Calculated properties

* YCo3O6 (C2/m), interstitial O: r2SCAN with HSE06 band edges (remark: further charges may be stable) zero-phonon line for hole capture in charge state -1 2.09 eV, reorganisation energy λ for hole capture by a centre of charge -1 0.43 eV, avg. phonon energy (h⁺ capture at q = -1) 35 meV, lower-bound estimate of the Huang–Rhys parameter S for hole trapping in charge state -1 12.3, classical hole capture barrier (q = -1) 1.59 eV, Eem (radiative h⁺ capture, initial charge -1) 1.66 eV
* YBS3O12 (C2/c, no. 15), Mg-for-Y substitution: r2SCAN with HSE06 band edges (remark: further charges may be stable) no-phonon line energy for electron trapping by the defect in charge state 0 5.49 eV, lattice relaxation energy for electron capture by the 0 charge state 1.52 eV, avg. phonon energy (e⁻ capture at q = 0) 94 meV, classical energy barrier to non-radiative electron capture by the defect in charge state 0 2.59 eV, free-to-bound emission peak (radiative electron capture, initial q = 0) 3.97 eV, photoluminescence linewidth at 300 K for recombination of a conduction-band electron with the defect in charge state 0 0.91 eV
* GeS2 (germanium(IV) sulfide) (I-42d, no. 122), Ge self-interstitial: r2SCAN with HSE06 band edges zero-phonon line for hole capture in charge state -2 2.57 eV, reorganisation energy λ for hole capture by a centre of charge -2 0.55 eV, avg. phonon energy (h⁺ capture at q = -2) 23 meV, lower-bound estimate of the Huang–Rhys parameter S for hole trapping in charge state -2 24.3, classical hole capture barrier (q = -2) 1.84 eV, Eem (radiative h⁺ capture, initial charge -2) 2.01 eV
* Sr3WO6 (tristrontium tungstate) (P21/c, no. 14), F-for-O substitution, crystallographic site 4e, x/a = 0.27, y/b = 0.74, z/c = 0.44: r2SCAN with HSE06 band edges (remark: further charges may be stable) zero-phonon line for hole capture in charge state 0 3.74 eV, reorganisation energy λ for hole capture by a centre of charge 0 0.97 eV, avg. phonon energy (h⁺ capture at q = 0) 81 meV, lower-bound estimate of the Huang–Rhys parameter S for hole trapping in charge state 0 12.0, classical hole capture barrier (q = 0) 1.98 eV, Eem (radiative h⁺ capture, initial charge 0) 2.77 eV